Calculated properties

We ran Boltzmann equation in PET-MAD, on a structure that the potential relaxed and DFT didn't on K1 Li1 O4 Se1 (space group R-3) (temperature: 300) and found that its average phonon broadening relative to mode frequency at 300 K from the BTE with a machine-learning force field is 11.9 %.